Calculated properties

GGA-PBEsol predicts that a neutral iridium-site vacancy in orthorhombic V2Ru5Ir [Amm2] (pure-element reservoirs, 32-atom supercell) has an E_f of 3.16 eV.

r2SCAN+rVV10 predicts that a neutral tungsten-site vacancy in 2H-tungsten disulfide (W-rich) has an E_f of 6.69 eV.